First-principles data

Compound, Space group, Case, Theory, Remark, Result
Zn3AgCu2, "P4/mmm, no. 123", -, DFT-r2SCAN, -, volume 13.5 Å³/atom
CuAlS2 (110)/Y2O3 (110) junction, -, -, r²SCAN+rVV10, -, work of separation 1.77 J/m²; shortest distance across 1.75 Å; interface dipole 3.41 eV
NbBO4, I41/amd, at 300 K, DFT-r2SCAN, -, frequency below which heat is carried in 100 nm grains (50%) 162 cm-1; frequency below which heat is carried in 100 nm grains (90%) 339 cm-1
PtCo2, "Cmcm, no. 63", -2.4% uniaxial deformation along [100], DFT-HSE06, -, magnetic moment 1.50 μB/atom
CuPtLa, "P6_3/mmc, no. 194", -, DFT-r2SCAN, -, bulk modulus 96 GPa
NaSbTeO6, "P-31c, no. 163", -, DFT-r2SCAN, -, r2SCAN gap without the coupling 3.28 eV
TiOS, "P2_1/m, no. 11", -, r²SCAN+rVV10, -, energy above hull 101 meV/atom; cohesive energy 5.96 eV/atom; density 3.23 g/cm³
FeSeS, "P2_1/c, no. 14", -, DFT-r2SCAN, -, electronic permittivity by r2SCAN 16.99
Cu2BeGeSe4, "I-42m, no. 121", -, DFT-r2SCAN, -, density of states within about 0.4 eV of the Fermi level 0.120 states/eV per atom
VAg5S4F2, "Amm2, no. 38", positive charge carriers (holes), HSE06+SOC, -, highest power factor over relaxation time (300 K) 19 ×10¹⁰ W/(m K² s); highest power factor over relaxation time (600 K) 39 ×10¹⁰ W/(m K² s); highest power factor over relaxation time (900 K) 59 ×10¹⁰ W/(m K² s)
ZnGa2, I4/mmm, -, DFT-r2SCAN, -, field gradient Vzz (Zn) -0.03 ×10²¹ V/m²; field gradient Vzz (Ga) 0.31 ×10²¹ V/m²; field gradient's asymmetry (Ga) 0.00; quadrupole coupling size (Ga) 1.28 MHz; highest NQR line (Ga) 0.639 MHz
SnF4, I4/mmm, "Sb on Sn's site, in the growth that favours it most", r²SCAN+rVV10 with HSE06 band edges, -, formation energy with Fermi level at valence band top (charge +1) -3.40 eV; formation energy with Fermi level at valence band top (charge -1) 5.96 eV
CuF2, "Cmce, no. 64", -, r²SCAN+D3(BJ)+SOC, not the ground state, magnetic moment 0.33 μB/atom
Sc2Pd7Au3, Fmmm, -, DFT-r2SCAN, -, permittivity at 633 nm (ε1) -0.02; permittivity at 633 nm (ε2) 22
Pd5Ru, "P-62m, no. 189", -, SevenNet-l3i5 (machine-learned potential), -, lowest optical phonon at the zone centre (negative if imaginary) 92.69 cm⁻¹
CuNi4Y2Sb3, "P-4m2, no. 115", -, DFT-r2SCAN, -, "electrons per atom (filled shells, Sb 5s) 1.5; band centre from the Fermi level (filled shells, Sb 5s) -10.52 eV; electrons per atom (filled shells, Sb 5p) 3.8; band centre from the Fermi level (filled shells, Sb 5p) -4.06 eV"